First-principles data

When Ca2PdAu (Fm-3m) is calculated with r2SCAN meta-GGA, the colour CIELAB (L*) is 85, the colour CIELAB (a*) is 3, the colour CIELAB (b*) is 14 and the colour CIELAB (C*) is 14.